Calculated properties

(0 0 1)-oriented Sr(XeF2)3(PF6)2 surface in C2/m, #12, F-terminated, with F (out of Xe2F), F2P, F, F, 2 F, 2 Xe (out of Xe2F), 2 F, Sr and 2 F beneath
functional: r2SCAN+rVV10
outward shift δz of outer F atoms with respect to mid-slab: -0.05 Å